We ran PBEsol on ordered Sn₀.₅Si₀.₅O₂ [F-43m] and found that its mixing energy relative to SiO₂ and SnO₂ in the Fd-3m structure is 17.34 meV atom⁻¹.